DFT results

r2SCAN+rVV10 gives PuRb3Cl7 (space group Cm, No. 8) an atomic volume of 33.0 Å³ per atom. r2SCAN predicts that AlCaSiH (space group P3m1, No. 156) (600 K) has a third-order force as a percentage of the second-order force for classical thermal displacements of 27 and a percent of lattice heat conduction due to interband phonon tunneling of 5.